Calculated properties

At the Stillinger-Weber (force field) level, tetragonal S1 Se1 Zn2 [No. 115] shows a volume of the conventional unit cell of 85.91 Å³ and a number of formula units Z of 1.
According to DFT (r2SCAN), Mg2ZnCuO4 [Pm] has a volume of the conventional unit cell (Z = 1) of 97.71 Å³ and a volume per atom of 12.21 Å³.
According to DFT (r2SCAN), orthorhombic Au1 Ga1 Zr3 [No. 26] has a volume of the conventional unit cell of 205.5 Å³, a number of atoms in the cell of 10 and a volume per atom of 20.55 Å³.
At the MACE-MPA-0 (machine-learned potential) level, rhombohedral Al3 As3 Ga2 Sb2 [No. 160] shows a volume of the conventional unit cell (hexagonal axes) of 773.5 Å³, a number of atoms in the cell of 30 and a volume per atom of 25.78 Å³.
According to DFT-PBE, tetragonal Co2 Fe1 P1 [No. 82] has a volume of the conventional unit cell of 349.4 Å³, a number of formula units Z of 8 and a volume per atom of 10.92 Å³.
According to DFT-PBEsol, MnCo2Pt [P4/mmm] has a volume of the conventional unit cell of 46.49 Å³ and a number of atoms in the cell of 4.
At the DFT (r2SCAN) level, orthorhombic Cr1 Ni1 O4 [No. 63] shows a volume of the conventional unit cell (Z = 4) of 272.2 Å³.
At the AM05 level, rutile NbO₂ [No. 136] shows a volume of the conventional unit cell (6 atoms) of 71.66 Å³.
According to DFT (r2SCAN), CaLa2Ta2N6 [I4/mmm] has a volume of the conventional unit cell (22 atoms) of 325.6 Å³.
At the DFT (r2SCAN) level, monoclinic Au1 F6 Sr1 [No. 12] shows a volume of the conventional unit cell of 227.8 Å³ and a number of formula units Z of 2.
According to PET-OMAD-S (machine-learned potential), infinite-layer CaCuO₂ has a volume of the conventional unit cell of 45.92 Å³ and a number of atoms in the cell of 4.
At the OFR2 level, hexagonal Al1 Ga1 N2 V4 [No. 187] shows a volume of the conventional unit cell of 91.30 Å³, a number of formula units Z of 1 and a volume per atom of 11.41 Å³.
According to DFT (r2SCAN), hexagonal In1 Se1 Y2 [No. 194] has a volume of the conventional unit cell (8 atoms) of 215.0 Å³.
At the DFT (r2SCAN) level, Y2MgO4 [Imm2] shows a volume of the conventional unit cell of 551.0 Å³ and a number of atoms in the cell of 42.
At the r²SCAN+rVV10 level, tetragonal Hg3 Ni1 Ti8 [No. 123] shows a volume of the conventional unit cell of 204.0 Å³ and a number of formula units Z of 1.
According to PET-OMat-S (machine-learned potential), Y3Sb2S [P-3m1] has a volume of the conventional unit cell of 161.0 Å³ and a number of atoms in the cell of 6.
At the DFT (r2SCAN) level, GdPdIn [P-62m] shows a volume of the conventional unit cell (9 atoms) of 199.8 Å³.
At the PET-OMat-S (machine-learned potential) level, monoclinic Au4 Cu2 Li3 [No. 12] shows a volume of the conventional unit cell of 271.7 Å³ and a number of formula units Z of 2.
At the r²SCAN+rVV10 level, triclinic I3 Te1 Tl1 [No. 1] shows a volume of the conventional unit cell (10 atoms) of 412.7 Å³.
At the EAM (force field) level, CoCuAl [P3m1] shows a volume of the conventional unit cell (6 atoms) of 78.55 Å³ and a volume per atom of 13.09 Å³.
According to DFT-PBEsol, Ni6In2SnSb [P-6m2] has a volume of the conventional unit cell of 152.0 Å³ and a number of formula units Z of 1.
At the DFT-PBEsol level, cubic Np1 O1 [No. 225] shows a volume of the conventional unit cell of 109.7 Å³ and a number of atoms in the cell of 8.
According to DFT (r2SCAN), rhombohedral Ge1 Si1 Sn3 [No. 160] has a volume of the conventional unit cell (hexagonal axes) of 882.3 Å³ and a number of formula units Z of 6.
According to rSCAN, AlB2-type ScB₂ has a volume of the conventional unit cell of 29.97 Å³ and a number of atoms in the cell of 3.